Computed values

We ran r²SCAN on Ac₂Zr₂O₇ in Fd3̄m (at 600 K) and found that its median free path (heat carriers) is 8.2 nm, its median speed (heat carriers) is 2.4 km/s and its median lifetime (heat carriers) is 2.7 ps. When GdPdBi in F-43m (at 300 K) is calculated with r2SCAN+rVV10, the median free path (heat carriers) is 32 nm, the median speed (heat carriers) is 1.8 km/s and the median lifetime (heat carriers) is 14 ps.